{"compound": "Y3Si6N11", "space_group": "P4bm", "method": "GFN1-xTB (tight binding)", "volume of the unit cell [Å³]": 516.5, "number of formula units Z": 2}
{"compound": "LaY2HfO", "space_group": "P4/mmm", "method": "r2SCAN", "unit cell volume (Z = 1) [Å³]": 117.9}
{"compound": "CsLi2Cl3", "space_group": "P-4m2", "method": "AM05", "unit cell volume (Z = 1) [Å³]": 156.7}
{"compound": "Rb2TaNbS6", "space_group": "Imm2", "method": "optB88-vdW", "remark": "doubtful: the cells may differ in a second way, such as a distortion that only some of them made, so their differences needn't come from the stated change", "conventional cell volume (20 atoms) [Å³]": 541.3, "volume per atom [Å³]": 27.06}
{"compound": "Ca4Ga2As2S3", "space_group": "R-3m", "method": "r2SCAN", "volume of the conventional unit cell (hexagonal axes, 33 atoms) [Å³]": 758.7}
{"compound": "K3TlPo2", "space_group": "Ibam", "method": "r2SCAN+rVV10", "conventional cell volume [Å³]": 992.4, "number of atoms in the cell": 24}
{"compound": "Hf2PtSe3Te3", "space_group": "Cm", "method": "rVV10", "unit-cell volume (18 atoms) [Å³]": 495.2, "volume per atom [Å³]": 27.51}
{"compound": "Cs2AgAlH6", "space_group": "Fm-3m", "method": "revPBE", "volume of the unit cell (Z = 4) [Å³]": 642.6, "volume per atom [Å³]": 16.07}
{"compound": "(SBr3)(BBr4)", "space_group": "Pc", "method": "r2SCAN+rVV10", "volume of the unit cell (18 atoms) [Å³]": 551.5, "volume per atom [Å³]": 30.64}
{"compound": "Sn2Si", "space_group": "Imma", "method": "GFN1-xTB (tight binding)", "unit cell volume [Å³]": 347.1, "number of atoms in the cell": 12}
{"compound": "TaSn2S3TeSe2", "space_group": "Cm", "method": "rev-vdW-DF2", "unit cell volume (18 atoms) [Å³]": 451.5}
{"compound": "Ac2GaN3", "space_group": "Cmc21", "method": "r2SCAN+rVV10", "unit-cell volume (Z = 4) [Å³]": 423.6}
{"compound": "NiAlSb", "space_group": "F-43m", "method": "r2SCAN", "unit cell volume [Å³]": 206.8, "number of formula units Z": 4, "volume per atom [Å³]": 17.23}
{"compound": "ZrTaMo2", "space_group": "Fm-3m", "method": "HSE06", "unit cell volume [Å³]": 277.0, "number of formula units Z": 4}
{"compound": "MgPbSn4Se6", "space_group": "P2/m", "method": "SCAN+rVV10", "volume of the conventional unit cell (Z = 1) [Å³]": 316.5}
{"compound": "BaAg3Sn", "space_group": "I4mm", "method": "r2SCAN", "cell volume V [Å³]": 261.3, "number of atoms in the cell": 10}